Simulation summary

FePSe (P2₁/c, No. 14) | derived from r2SCAN and from the RPA on formation and cohesion (on r2SCAN's orbitals) | shift in formation energy E_f on going from DFT to RPA -0.09 eV atom⁻¹